First-principles data

ordered Mg0.5Cd0.25Zn0.25Se [I-42m, #121] | r2SCAN+rVV10 | vib. entropy (50 K) 10.6 J/(mol K) | vib. entropy (100 K) 27.2 J/(mol K) | vib. entropy (200 K) 53.6 J/(mol K) | vib. entropy (298 K) 71.6 J/(mol K) | vib. entropy (600 K) 105.2 J/(mol K) | vib. entropy (1000 K) 130.4 J/(mol K)
CuAu-ordered GaSb0.5As0.5 [P-4m2, #115] | r2SCAN+rVV10 | vib. entropy (50 K) 9.2 J/(mol K) | vib. entropy (100 K) 25.4 J/(mol K) | vib. entropy (200 K) 52.2 J/(mol K) | vib. entropy (298 K) 70.4 J/(mol K) | vib. entropy (600 K) 104.0 J/(mol K) | vib. entropy (1000 K) 129.4 J/(mol K)
Na2Ho2B2TeO10 [P21/c, #14] | r2SCAN | vib. entropy (50 K) 20 J/(mol K) | vib. entropy (100 K) 80 J/(mol K) | vib. entropy (200 K) 206 J/(mol K) | vib. entropy (298 K) 313 J/(mol K) | vib. entropy (600 K) 551 J/(mol K) | vib. entropy (1000 K) 750 J/(mol K)
bismuth nickel iridium oxide BiNiIrO6 [P42nm, #102] | r2SCAN+U | vib. entropy (50 K) 10.8 J/(mol K) | vib. entropy (100 K) 42.3 J/(mol K) | vib. entropy (200 K) 111.6 J/(mol K) | vib. entropy (298 K) 172.8 J/(mol K) | vib. entropy (600 K) 307.8 J/(mol K) | vib. entropy (1000 K) 416.7 J/(mol K)
LiSr4Si4N8F [P4nc, #104] | r2SCAN | vib. entropy (50 K) 18 J/(mol K) | vib. entropy (100 K) 76 J/(mol K) | vib. entropy (200 K) 203 J/(mol K) | vib. entropy (298 K) 315 J/(mol K) | vib. entropy (600 K) 567 J/(mol K) | vib. entropy (1000 K) 779 J/(mol K)
MnFe4SiB2 [I4/mcm, #140] | r2SCAN | vib. entropy (50 K) 4.0 J/(mol K) | vib. entropy (100 K) 28.8 J/(mol K) | vib. entropy (200 K) 95.2 J/(mol K) | vib. entropy (298 K) 153.6 J/(mol K) | vib. entropy (600 K) 277.6 J/(mol K) | vib. entropy (1000 K) 376.0 J/(mol K)
zircon-type samarium vanadate (SmVO4) | r2SCAN | vib. entropy (50 K) 7.8 J/(mol K) | vib. entropy (100 K) 31.2 J/(mol K) | vib. entropy (200 K) 81.0 J/(mol K) | vib. entropy (298 K) 121.8 J/(mol K) | vib. entropy (600 K) 209.4 J/(mol K) | vib. entropy (1000 K) 281.4 J/(mol K)
Cs3(B12H12)Br [R-3m, #166] | r2SCAN | vib. entropy (50 K) 84 J/(mol K) | vib. entropy (100 K) 168 J/(mol K) | vib. entropy (200 K) 280 J/(mol K) | vib. entropy (298 K) 378 J/(mol K) | vib. entropy (600 K) 655 J/(mol K) | vib. entropy (1000 K) 930 J/(mol K)
SrZn2 [Imma] | r2SCAN | vib. entropy (50 K) 20.4 J/(mol K) | vib. entropy (100 K) 55.8 J/(mol K) | vib. entropy (200 K) 102.6 J/(mol K) | vib. entropy (298 K) 131.4 J/(mol K) | vib. entropy (600 K) 183.0 J/(mol K) | vib. entropy (1000 K) 221.1 J/(mol K)
RhVO4 [Cmcm] | r2SCAN | vib. entropy (50 K) 4.2 J/(mol K) | vib. entropy (100 K) 19.2 J/(mol K) | vib. entropy (200 K) 58.8 J/(mol K) | vib. entropy (298 K) 96.6 J/(mol K) | vib. entropy (600 K) 181.8 J/(mol K) | vib. entropy (1000 K) 253.2 J/(mol K)
copper nickel oxide Cu2NiO3 [Pmmn, #59] | r2SCAN+U | vib. entropy (50 K) 6.6 J/(mol K) | vib. entropy (100 K) 28.8 J/(mol K) | vib. entropy (200 K) 80.4 J/(mol K) | vib. entropy (298 K) 124.8 J/(mol K) | vib. entropy (600 K) 217.8 J/(mol K) | vib. entropy (1000 K) 291.6 J/(mol K)
Ho(SeO3)F [P21/c, #14] | r2SCAN | vib. entropy (50 K) 10.8 J/(mol K) | vib. entropy (100 K) 37.8 J/(mol K) | vib. entropy (200 K) 91.2 J/(mol K) | vib. entropy (298 K) 134.4 J/(mol K) | vib. entropy (600 K) 225.0 J/(mol K) | vib. entropy (1000 K) 298.2 J/(mol K)